Q: What does r²SCAN+U+rVV10 give for Pb₂MnO₃ (Pmmn)?
A: The ΔHf is -1.41 eV atom⁻¹.

Task: estimate the r2SCAN result for Y₅BSe₄ (I4/m).
Answer: ΔHf -1.78 eV atom⁻¹

Q: What does r2SCAN give for Ca₃Mg₂Sn₄ (C2/m)?
A: The ΔHf is -0.57 eV atom⁻¹.

Q: What does r²SCAN+rVV10 give for W₁₇Sb₈ (P3̄m1) (spin-unpolarized)?
A: The ΔHf is 0.23 eV atom⁻¹.

Task: estimate the HSE06 result for Nb6C3N (R3) (remark: doubtful: it includes the strain energy of another functional's geometry).
Answer: ΔHf -0.80 eV atom⁻¹

Q: What does r2SCAN give for RbNa2AuO2 (Pnnm)?
A: The ΔHf is -1.19 eV atom⁻¹.

Task: estimate the r²SCAN+rVV10 result for C₁₂H₁₃ClN₂O₄ (P1̄).
Answer: ΔHf -0.38 eV atom⁻¹

Task: estimate the r2SCAN result for CoPt₅Si₃ (I4̄m2).
Answer: ΔHf -0.69 eV atom⁻¹

Task: estimate the r²SCAN+rVV10 result for Rb3Y2AcSe6 (C2/m).
Answer: ΔHf -2.04 eV atom⁻¹

Task: estimate the r²SCAN+rVV10 result for KLiMgCl₄ (P2₁/m).
Answer: ΔHf -2.15 eV atom⁻¹

Task: estimate the PET-OMat-S (machine-learned potential) result for Mg₄Pt₃Zn (P4/mmm).
Answer: ΔHf -0.68 eV atom⁻¹

Q: What does r²SCAN+rVV10 give for InSiPS₂ (P6₃/mmc)?
A: The ΔHf is -0.29 eV atom⁻¹.